According to HSE06, PtSbP (space group P213) has a total magnetic moment of 0.00 μB/formula unit.

According to r²SCAN, Ni2Mn5VO12 (space group C2/m) (remark: another spin order may be lower) has a net moment per formula unit of 24.0 μB.

At the r²SCAN+rVV10 level, Cs8CrO5(N3)3F (space group P1) shows a total spin moment of 0.00 μB/formula unit.

At the optB86b-vdW+SOC level, MnFe2MgN (space group P4/mmm) (remark: another spin order may be lower) shows a magnetic moment per formula unit of 6.76 μB.

At the r²SCAN level, Ra3SiO5 (space group I4/mcm) shows a net magnetic moment of 0.00 μB/formula unit.

According to r²SCAN, LuCoPb (space group P-62m) has a net magnetic moment of 0.49 μB/formula unit.

According to GGA-PBEsol, CoPd3Ni2 (space group Amm2) (remark: another spin order may be lower) has a total spin moment per formula unit of 4.42 μB.

According to r²SCAN, Y3ONS2 (space group C2/m) has a total magnetic moment of 0.00 μB/formula unit.

According to r²SCAN, LiBePO4 (space group Pna21) has a magnetic moment per formula unit of 0.00 μB.

According to GGA-PBE, Bi2RuAlO6 (space group Fm-3m) (remark: doubtful; another spin order may be lower) has a total spin moment per formula unit of 0.71 μB.

According to r²SCAN+rVV10, Mn2SiTe4 (space group P-4m2) has a net magnetic moment of 0.00 μB/formula unit.

At the HISS level, VMoFe2As4 (space group Pm) (remark: another spin order may be lower) shows a net magnetic moment of 6.90 μB/formula unit.

According to r²SCAN+rVV10, AFI-type AlPO4 has a total spin moment of 0.00 μB per formula unit.

At the r²SCAN level, AgCd2PuO6 (space group R3) shows a total magnetic moment of 0.00 μB per formula unit.

According to r²SCAN+rVV10, Zr2I3Cl (space group P21/m) has a magnetic moment of 0.00 μB/formula unit.

According to r²SCAN+rVV10, Ba2TiSnS6 (space group P-3m1) has a net moment of 0.00 μB/formula unit.

At the r²SCAN level, Ni4Bi3Sb (space group Pmm2) shows a total spin moment of 0.00 μB/formula unit.

At the r²SCAN+rVV10 level, TlBiS4 (space group Ibca) shows a total magnetic moment of 0.00 μB/formula unit.

According to r²SCAN, NiAs-type NiBi (space group P63/mmc) has a magnetic moment per formula unit of 0.00 μB.

At the r²SCAN+rVV10 level, TiO(IO3)2 (space group Cmc21) shows a net magnetic moment of 0.00 μB/formula unit.

According to r²SCAN, LaNiZn (space group P-62m) has a M_tot of 0.00 μB per formula unit.

According to r²SCAN, MgGa2 (space group P63/mmc) has a M_tot of 0.00 μB per formula unit.

According to r²SCAN, Ti3NbCo (space group C2/m) has a net moment per formula unit of 0.53 μB.

At the r²SCANh level, Zn12Mo11TeO48 (space group C2) shows a net magnetic moment of 0.00 μB/formula unit.